r2SCAN+rVV10 gives Ba2SrSiO [P4/mmm] an αs (opaque sample) of 63 %, a daylight transmission at 10 nm thickness of 40 %, a hyperbolic spectral bandwidth Δ(ħω) of 0.00 eV and a ⟨ε2^inter⟩ (800–2500 nm) of 11.
r2SCAN+rVV10 gives orthorhombic AsLa4Sb3 [Cmmm, #65] an αs (opaque sample) of 62 %, a daylight transmission at 10 nm thickness of 42 %, a hyperbolic spectral bandwidth Δ(ħω) of 0.00 eV and a ⟨ε2^inter⟩ (800–2500 nm) of 11.
r2SCAN predicts that tetragonal Ga2Hf2Ir [P4/mnc, #128] has an αs (opaque sample) of 49 %, a daylight transmission at 10 nm thickness of 22 %, a hyperbolic spectral bandwidth Δ(ħω) of 0.00 eV and a ⟨ε2^inter⟩ (800–2500 nm) of 23.
r2SCAN+rVV10 predicts that Ba2AgAuBi2 [P-6m2] has an αs (opaque sample) of 55 %, a daylight transmission at 10 nm thickness of 22 %, a hyperbolic spectral bandwidth Δ(ħω) of 0.00 eV and a ⟨ε2^inter⟩ (800–2500 nm) of 8.7.